Crystal	Symmetry	Theory	Result
Ta₄Nb₂C₅	C2/m	r2SCAN	electric field gradient V_zz at Ta 14.6 ×10²¹ V/m²; asymmetry parameter of the electric field gradient at Ta 0.11; Ta NQCC (absolute value) 1120 MHz; highest zero-field quadrupole resonance frequency of the Ta nuclei 240 MHz; electric field gradient V_zz at Nb 4.24 ×10²¹ V/m²; asymmetry parameter of the electric field gradient at Nb 0.49
La₃Ir₂Pd₂Si₄	Immm	r2SCAN	electric field gradient V_zz at Pd 20.5 ×10²¹ V/m²; asymmetry parameter of the electric field gradient at Pd 0.05; Pd NQCC (absolute value) 327 MHz; highest zero-field quadrupole resonance frequency of the Pd nuclei 98.0 MHz
Ti₄Ir₂O	Fd3̄m	r2SCAN	electric field gradient V_zz at O 0.82 ×10²¹ V/m²; asymmetry parameter of the electric field gradient at O 0.00; O NQCC (absolute value) 0.506 MHz; highest zero-field quadrupole resonance frequency of the O nuclei 0.152 MHz
KNa2AsS4	I-42m	r2SCAN+rVV10	electric field gradient V_zz at K -1.12 ×10²¹ V/m²; asymmetry parameter of the electric field gradient at K 0.00; K NQCC (absolute value) 1.64 MHz; highest zero-field quadrupole resonance frequency of the K nuclei 0.818 MHz; electric field gradient V_zz at Na 1.57 ×10²¹ V/m²; asymmetry parameter of the electric field gradient at Na 0.00
K5VI8	Cmmm	r2SCAN+U+rVV10	electric field gradient V_zz at V -8.20 ×10²¹ V/m²; asymmetry parameter of the electric field gradient at V 0.03; V NQCC (absolute value) 10.3 MHz; highest zero-field quadrupole resonance frequency of the V nuclei 2.21 MHz
Ni₇Cu₄Zn	P1̄	r2SCAN	electric field gradient V_zz at Zn 1.26 ×10²¹ V/m²; asymmetry parameter of the electric field gradient at Zn 0.11; Zn NQCC (absolute value) 3.72 MHz; highest zero-field quadrupole resonance frequency of the Zn nuclei 1.11 MHz
TaCrP	P4/nmm	r2SCAN	electric field gradient V_zz at Ta -20.4 ×10²¹ V/m²; asymmetry parameter of the electric field gradient at Ta 0.00; Ta NQCC (absolute value) 1563 MHz; highest zero-field quadrupole resonance frequency of the Ta nuclei 335 MHz; electric field gradient V_zz at Cr 5.02 ×10²¹ V/m²; asymmetry parameter of the electric field gradient at Cr 0.00
MgRhAuZn	Pmmm	r2SCAN	electric field gradient V_zz at Zn 3.37 ×10²¹ V/m²; asymmetry parameter of the electric field gradient at Zn 0.41; Zn NQCC (absolute value) 9.95 MHz; highest zero-field quadrupole resonance frequency of the Zn nuclei 2.89 MHz